compound; space group; method; result
Ti3Rh5Pd; P63/mcm; r2SCAN meta-GGA; "imaginary part of the dielectric constant due to interband transitions at 0.5 eV 60; imaginary part of the dielectric constant due to interband transitions at 0.75 eV 26; imaginary part of the dielectric constant due to interband transitions at 1 eV 21; imaginary part of the dielectric constant due to interband transitions at 1.25 eV 22; imaginary part of the dielectric constant due to interband transitions at 1.5 eV 28; imaginary part of the dielectric constant due to interband transitions at 2 eV 45"
CaPd3B; Cmcm; r2SCAN meta-GGA; "imaginary part of the dielectric constant due to interband transitions at 3 eV 7.7; imaginary part of the dielectric constant due to interband transitions at 5 eV 4.0"
MnTiN2; I41/amd; r2SCAN meta-GGA; "imaginary part of the dielectric constant due to interband transitions at 0.5 eV 45; imaginary part of the dielectric constant due to interband transitions at 0.75 eV 21; imaginary part of the dielectric constant due to interband transitions at 1 eV 19; imaginary part of the dielectric constant due to interband transitions at 1.25 eV 14; imaginary part of the dielectric constant due to interband transitions at 1.5 eV 10; imaginary part of the dielectric constant due to interband transitions at 2 eV 6.5"
In₂Bi; P6₃/mmc; r2SCAN+rVV10; "imaginary part of the dielectric constant due to interband transitions at 3 eV 11; imaginary part of the dielectric constant due to interband transitions at 5 eV 2.2"
Zr8Pd3Zn; P4/mmm; r2SCAN meta-GGA; "imaginary part of the dielectric constant due to interband transitions at 3 eV 13; imaginary part of the dielectric constant due to interband transitions at 5 eV 10"
Y₂Pt₆Si; C2/m; r2SCAN meta-GGA; "imaginary part of the dielectric constant due to interband transitions at 3 eV 14; imaginary part of the dielectric constant due to interband transitions at 5 eV 7.5"
Ti₃NiRh₂GaAl₂; Amm2; r2SCAN meta-GGA; "imaginary part of the dielectric constant due to interband transitions at 0.5 eV 22; imaginary part of the dielectric constant due to interband transitions at 0.75 eV 35; imaginary part of the dielectric constant due to interband transitions at 1 eV 56; imaginary part of the dielectric constant due to interband transitions at 1.25 eV 44; imaginary part of the dielectric constant due to interband transitions at 1.5 eV 34; imaginary part of the dielectric constant due to interband transitions at 2 eV 27"
Y₂B₃C; Pmm2; r2SCAN meta-GGA; "imaginary part of the dielectric constant due to interband transitions at 0.5 eV 24; imaginary part of the dielectric constant due to interband transitions at 0.75 eV 15; imaginary part of the dielectric constant due to interband transitions at 1 eV 8.4; imaginary part of the dielectric constant due to interband transitions at 1.25 eV 7.2; imaginary part of the dielectric constant due to interband transitions at 1.5 eV 7.3; imaginary part of the dielectric constant due to interband transitions at 2 eV 9.0"
Sc₂RhPdAl₄; Amm2; r2SCAN meta-GGA; "imaginary part of the dielectric constant due to interband transitions at 0.5 eV 54; imaginary part of the dielectric constant due to interband transitions at 0.75 eV 35; imaginary part of the dielectric constant due to interband transitions at 1 eV 28; imaginary part of the dielectric constant due to interband transitions at 1.25 eV 26; imaginary part of the dielectric constant due to interband transitions at 1.5 eV 24; imaginary part of the dielectric constant due to interband transitions at 2 eV 15"
ZrNb2B6; P6/mmm; r2SCAN meta-GGA; "imaginary part of the dielectric constant due to interband transitions at 3 eV 9.9; imaginary part of the dielectric constant due to interband transitions at 5 eV 9.4"
V4Ru5Ge; P4/mmm; r2SCAN meta-GGA; "imaginary part of the dielectric constant due to interband transitions at 3 eV 31; imaginary part of the dielectric constant due to interband transitions at 5 eV 12"
Sc₂Ag₂Al; Cmmm; r2SCAN meta-GGA; "imaginary part of the dielectric constant due to interband transitions at 0.5 eV 80; imaginary part of the dielectric constant due to interband transitions at 0.75 eV 54; imaginary part of the dielectric constant due to interband transitions at 1 eV 45; imaginary part of the dielectric constant due to interband transitions at 1.25 eV 28; imaginary part of the dielectric constant due to interband transitions at 1.5 eV 20; imaginary part of the dielectric constant due to interband transitions at 2 eV 15"
Y4RhIn; F-43m; r2SCAN meta-GGA; "imaginary part of the dielectric constant due to interband transitions at 0.5 eV 82; imaginary part of the dielectric constant due to interband transitions at 0.75 eV 41; imaginary part of the dielectric constant due to interband transitions at 1 eV 38; imaginary part of the dielectric constant due to interband transitions at 1.25 eV 33; imaginary part of the dielectric constant due to interband transitions at 1.5 eV 21; imaginary part of the dielectric constant due to interband transitions at 2 eV 17"
Ir₃PdGa₄; P4/mmm; r2SCAN meta-GGA; "imaginary part of the dielectric constant due to interband transitions at 0.5 eV 75; imaginary part of the dielectric constant due to interband transitions at 0.75 eV 45; imaginary part of the dielectric constant due to interband transitions at 1 eV 29; imaginary part of the dielectric constant due to interband transitions at 1.25 eV 17; imaginary part of the dielectric constant due to interband transitions at 1.5 eV 15; imaginary part of the dielectric constant due to interband transitions at 2 eV 13"
Zr9Cu2P4; P4/mbm; r2SCAN meta-GGA; "imaginary part of the dielectric constant due to interband transitions at 3 eV 13; imaginary part of the dielectric constant due to interband transitions at 5 eV 9.8"
Sr2CaPd2Pt7; R-3m; r2SCAN meta-GGA; "imaginary part of the dielectric constant due to interband transitions at 0.5 eV 67; imaginary part of the dielectric constant due to interband transitions at 0.75 eV 51; imaginary part of the dielectric constant due to interband transitions at 1 eV 47; imaginary part of the dielectric constant due to interband transitions at 1.25 eV 30; imaginary part of the dielectric constant due to interband transitions at 1.5 eV 36; imaginary part of the dielectric constant due to interband transitions at 2 eV 21"